First-principles data

dimercury difluoride in Fm-3m, No. 225
functional: RPA@r2SCAN
energy difference ΔE with respect to the I4/mmm phase: 487.8 meV/atom